Crystal; Space group; Functional; ε′(633 nm); Imaginary part of the dielectric constant at a wavelength of 633 nm
PdScSb; P6_3mc, no. 186; r2SCAN; 14; 16
La2Zn7Al; P-4m2; r2SCAN; -3.0; 18
Mg3In12Sn; P4/mmm; r2SCAN; -43; 15
NbTa14Ti; Cmmm, no. 65; r2SCAN; -4.9; 6.6
Ta2PdTe5; Cmcm; r²SCAN+rVV10; 9.5; 11
CuAu3Zn; C2/c; r2SCAN; -15; 3.8
Ga2Pt2SrBa; P-3m1, no. 164; r2SCAN; -5.2; 11
Ga4Rh2Sc3; C2/m, no. 12; r2SCAN; -0.68; 20
Sn3PdSc3; C2/m, no. 12; r2SCAN; 3.3; 15
CaPtZn2Ge; Imm2; r2SCAN; -9.9; 12
Hf4CS5; C2/m, no. 12; r2SCAN; 15; 7.8
Ti6C2N; P4_2/mnm, no. 136; r2SCAN; 5.0; 15
Ti5Si3O; P63/mcm; r2SCAN; 3.1; 21
ZnAuMg4; I422, no. 97; r2SCAN; -26; 13
La2Cu4AuGe3; P-4m2; r2SCAN; -2.5; 14
Nb2GaB; P63/mmc; r2SCAN; 7.3; 17